First-principles data

According to DFT-r2SCAN, rhombohedral CaMg$_{2}$Cu$_{2}$Ge$_{2}$ (R$\bar{3}$m, #166) has a magnitude of the Mg quadrupole coupling constant of 2.40 MHz, a Mg NQR frequency ν$_{NQR}$ (highest line) of 0.721 MHz, a copper electric field gradient (V$_{zz}$) of 5.50 ×10²¹ V/m², an asymmetry parameter η of the Cu EFG tensor of 0.00, a magnitude of the Cu quadrupole coupling constant of 29.3 MHz and a Cu NQR frequency ν$_{NQR}$ (highest line) of 14.6 MHz.
According to DFT-r2SCAN, orthorhombic Cr$_{2}$CoRu (Pmmm, #47) has a magnitude of the Ru quadrupole coupling constant of 31.4 MHz and a Ru NQR frequency ν$_{NQR}$ (highest line) of 9.22 MHz.
According to DFT-r2SCAN, hexagonal YPd$_{3}$AuB (P6/mmm, #191) has a magnitude of the B quadrupole coupling constant of 0.457 MHz and a B NQR frequency ν$_{NQR}$ (highest line) of 0.228 MHz.
According to r²SCAN+rVV10, rhombohedral Rb$_{2}$K$_{2}$CdSb$_{2}$ (R$\bar{3}$m, #166) has a magnitude of the Sb quadrupole coupling constant of 218 MHz and a Sb NQR frequency ν$_{NQR}$ (highest line) of 65.3 MHz.
According to DFT-r2SCAN, tetragonal La$_{2}$CoZnIn (P4/mmm, #123) has a magnitude of the Co quadrupole coupling constant of 156 MHz, a Co NQR frequency ν$_{NQR}$ (highest line) of 33.5 MHz, a zinc electric field gradient (V$_{zz}$) of -14.0 ×10²¹ V/m², an asymmetry parameter η of the Zn EFG tensor of 0.00, a magnitude of the Zn quadrupole coupling constant of 41.4 MHz and a Zn NQR frequency ν$_{NQR}$ (highest line) of 12.4 MHz.
At the DFT-r2SCAN level, orthorhombic V$_{2}$MoMn$_{3}$B$_{4}$ (Amm2, #38) shows a magnitude of the Mo quadrupole coupling constant of 1.32 MHz and a Mo NQR frequency ν$_{NQR}$ (highest line) of 0.370 MHz.
At the DFT-r2SCAN level, hexagonal La$_{3}$ReO$_{6}$Cl$_{3}$ (P6$_{3}$/m, #176) shows a magnitude of the Re quadrupole coupling constant of 3947 MHz, a Re NQR frequency ν$_{NQR}$ (highest line) of 1184 MHz, an oxygen electric field gradient (V$_{zz}$) of 6.22 ×10²¹ V/m², an asymmetry parameter η of the O EFG tensor of 0.99, a magnitude of the O quadrupole coupling constant of 3.85 MHz and an O NQR frequency ν$_{NQR}$ (highest line) of 1.02 MHz.
At the r²SCAN+rVV10 level, monoclinic CsNaHgCl$_{4}$ (P2$_{1}$/m, #11) shows a magnitude of the Na quadrupole coupling constant of 1.81 MHz and a Na NQR frequency ν$_{NQR}$ (highest line) of 0.941 MHz.
At the DFT-r2SCAN level, trigonal BiPdPtO$_{6}$ (P$\bar{3}$1c, #163) shows a magnitude of the O quadrupole coupling constant of 9.07 MHz and an O NQR frequency ν$_{NQR}$ (highest line) of 2.72 MHz.
According to DFT-r2SCAN, monoclinic BaPtIn (C2/m, #12) has a magnitude of the In quadrupole coupling constant of 236 MHz and an In NQR frequency ν$_{NQR}$ (highest line) of 37.9 MHz.
At the r²SCAN+rVV10 level, NaAuI2 (R-3m) shows a magnitude of the I quadrupole coupling constant of 814 MHz and an I NQR frequency ν$_{NQR}$ (highest line) of 244 MHz.
According to DFT-r2SCAN, Ca2Mn2Ni15 (R-3m) has a magnitude of the Mn quadrupole coupling constant of 34.9 MHz and a Mn NQR frequency ν$_{NQR}$ (highest line) of 10.5 MHz.
At the DFT-r2SCAN level, orthorhombic SrPtZn$_{2}$Ga (Imm2, #44) shows a magnitude of the Ga quadrupole coupling constant of 10.3 MHz and a Ga NQR frequency ν$_{NQR}$ (highest line) of 5.39 MHz.
According to DFT-r2SCAN, tetragonal BaMg$_{2}$NiZn (P4/mmm, #123) has a magnitude of the Mg quadrupole coupling constant of 16.0 MHz, a Mg NQR frequency ν$_{NQR}$ (highest line) of 4.74 MHz, a nickel electric field gradient (V$_{zz}$) of -1.06 ×10²¹ V/m², an asymmetry parameter η of the Ni EFG tensor of 0.00, a magnitude of the Ni quadrupole coupling constant of 4.14 MHz and a Ni NQR frequency ν$_{NQR}$ (highest line) of 2.07 MHz.
At the DFT-r2SCAN level, TiFe6Ga (P4/mmm) shows a magnitude of the Ga quadrupole coupling constant of 0.452 MHz and a Ga NQR frequency ν$_{NQR}$ (highest line) of 0.226 MHz.
According to r²SCAN+rVV10, tetragonal Ag$_{2}$(SH)Cl (P4mm, #99) has a magnitude of the Cl quadrupole coupling constant of 7.25 MHz and a Cl NQR frequency ν$_{NQR}$ (highest line) of 3.62 MHz.